## Ru$_2$CuAl$_3$ [#65]
G₀W₀@r2SCAN results
G0W0 electron lifetime at 2 eV: 6.2 fs
electron IMFP at 2 eV (G0W0): 3.8 nm
electron IMFP at 5 eV (G0W0): 1.9 nm
G0W0 hole lifetime at 2 eV: 7.1 fs
inelastic scattering length of holes at 2 eV in the G0W0 approximation: 1.7 nm

## AuAl [Pnma]
G₀W₀@r2SCAN results
G0W0 electron lifetime at 2 eV: 14.5 fs
electron IMFP at 2 eV (G0W0): 16.1 nm
electron IMFP at 5 eV (G0W0): 3.3 nm
G0W0 hole lifetime at 2 eV: 17.2 fs
inelastic scattering length of holes at 2 eV in the G0W0 approximation: 13.4 nm

## PtGe$_2$ [#58]
G₀W₀@r2SCAN results
G0W0 electron lifetime at 2 eV: 10.5 fs
electron IMFP at 2 eV (G0W0): 8.4 nm
electron IMFP at 5 eV (G0W0): 2.6 nm
G0W0 hole lifetime at 2 eV: 5.9 fs
inelastic scattering length of holes at 2 eV in the G0W0 approximation: 2.9 nm

## LuTe$_3$ [#63], start: r²SCAN
G₀W₀@r2SCAN results
G0W0 electron lifetime at 2 eV: 14.6 fs
electron IMFP at 2 eV (G0W0): 11.4 nm
G0W0 hole lifetime at 2 eV: 7.7 fs
inelastic scattering length of holes at 2 eV in the G0W0 approximation: 3.6 nm
electron IMFP at 5 eV (G0W0): 2.2 nm

## Co$_3$GaGe$_2$ [#191]
G₀W₀@r2SCAN results
G0W0 electron lifetime at 2 eV: 6.0 fs
electron IMFP at 2 eV (G0W0): 3.5 nm
electron IMFP at 5 eV (G0W0): 1.5 nm
G0W0 hole lifetime at 2 eV: 3.2 fs
inelastic scattering length of holes at 2 eV in the G0W0 approximation: 0.5 nm